First-principles data

Cu1 Ni2 O4 in Fd-3m / r2SCAN+U / site-projected magnetic moment of Cu -0.70 Bohr magnetons / site-projected magnetic moment of Ni 1.20 Bohr magnetons / site-projected magnetic moment of O -0.19 Bohr magnetons
Ga3 Ni1 Rh4 in Pmmm / r²SCAN / shortest Rh–Ga distance 2.53 Å / shortest Ni–Rh distance 2.58 Å
In2 Ir2 Mg1 in Immm / r²SCAN / reflectivity at 450 nm 47 % / reflectivity at 550 nm 50 % / reflectivity at 633 nm 52 % / reflectivity at 650 nm 53 %
Co1 Ho5 Sb2 in Pnma / r2SCAN+rVV10 / Ho 5d partial density of states at the Fermi level per eV per Ho atom 0.64 / Co 3d partial density of states at the Fermi level per eV per Co atom 0.30 / Sb 5s partial density of states at the Fermi level per eV per Sb atom 0.006 / Sb 5p partial density of states at the Fermi level per eV per Sb atom 0.088